DFT results

With r²SCAN, we obtain for NiC in #127 a unit cell volume (Z = 4) of 73.84 Å³. Calculations on SnCrO₄ in #65 with PBEsol yield a conventional cell volume (Z = 2) of 129.8 Å³ and a volume per atom of 10.82 Å³. Calculations on ZrCoAs in P4/nmm with OFR2 yield a volume of the conventional unit cell of 104.6 Å³ and a number of formula units Z of 2. With PBEsol, we obtain for tetragonal BaO2 in I4/mmm a unit cell volume of 97.26 Å³, a number of formula units Z of 2 and a volume per atom of 16.21 Å³. Calculations on 2H-WTe₂ with r2SCAN+rVV10 yield a cell volume V (6 atoms) of 154.1 Å³ and a volume per atom of 25.69 Å³. Calculations on GaTh₅Se₄ in #87 with r2SCAN+rVV10 yield a conventional cell volume (Z = 2) of 531.6 Å³. Calculations on SrMg₂Al₂ in #8 with PBEsol yield a volume of the unit cell (20 atoms) of 508.5 Å³. With r²SCAN, we obtain for InAlSi2S6 in P1 a unit cell volume of 230.1 Å³, a number of formula units Z of 1 and a volume per atom of 23.01 Å³. Calculations on hexagonal MnCoGe in #194 with SevenNet-0 (machine-learned potential) yield a unit cell volume of 74.22 Å³ and a number of formula units Z of 2. With vdW-DF-cx, we obtain for Cs₂PdSe₈ in #142 a cell volume V (88 atoms) of 2825 Å³. With r2SCAN+rVV10, we obtain for CsPa3O2N4 in P-3m1 a cell volume of 160.3 Å³ and a number of atoms in the cell of 10. Calculations on PbAl₂Te₄ in #97 with r2SCAN+rVV10 yield a cell volume (Z = 2) of 448.3 Å³ and a volume per atom of 32.02 Å³.